crystal; symmetry; method; result
Ti₃B₃N; Cmcm; r²SCAN; "nearest neighbours (B–B) 1.75 Å; nearest neighbours (Ti–N) 1.98 Å; nearest neighbours (Ti–B) 2.30 Å"
KSrFeAmO6; F-43m; r2SCAN+U; "nearest neighbours (Fe–O) 1.99 Å; nearest neighbours (Am–O) 2.07 Å; nearest neighbours (K–O) 2.87 Å; nearest neighbours (Sr–O) 2.87 Å"